Simulation summary

crystal	symmetry	method	remark	formation energy from the elements [eV/atom]
Ba4Sb2O	Pcca	SCAN	-	-1.65
Ba2La2NbAs5	Pnma	r2SCAN meta-GGA	-	-1.37
NiAsO3	P-31m	r2SCAN+U	-	-1.31
Pt10SnPb	Pmmm	r2SCAN meta-GGA	-	-0.13
BaMgCu2P2	P-3m1	WC	doubtful: it includes the strain energy of another functional's geometry	-0.64
CsCu2I3	Cmcm	AM05	-	-0.59
K2Na2SeTe	P4mm	SCAN	-	-1.21
SrInAlGe2	P3m1	MS0	doubtful: it includes the strain energy of another functional's geometry	-0.35
LaNiAs	P-6m2	r2SCAN meta-GGA	-	-1.17
Cu3Mg(OH)6Cl2	P-3m1	r2SCAN0	-	-1.32
SrRu3O9	C2/m	r2SCAN meta-GGA	-	-1.27
SrCuZn(PO4)2	P-1	r2SCAN+U+rVV10	-	-2.42
Cs3NdDy2Te6	C2/m	r2SCAN+rVV10	-	-1.67
Ba7PoS6	R-3	r2SCAN+rVV10	-	-2.33
Ca2LaPaO6	R3	r2SCAN meta-GGA	-	-3.60
Ir4Sb4TeSe3	R3	PET-OMat-S (machine-learned potential)	-	-0.42
LiEuVF6	C2/c	r2SCAN+U	-	-3.54
Fe2IrPt5	Pbam	r2SCAN meta-GGA	-	-0.26
Ge2MoN4	P21/m	r2SCAN meta-GGA	-	-0.23
Ba2Pd2Bi	Immm	r2SCAN+rVV10	-	-0.78
BiGaS3	Ama2	r2SCAN+rVV10	-	-0.59
YAgTh2Te6	C2/m	r2SCAN+D4	-	-1.26
Tl3Ac3US8	R-3m	r2SCAN+rVV10	-	-1.71
IrCu	Pm-3m	MS-B86bl	-	0.33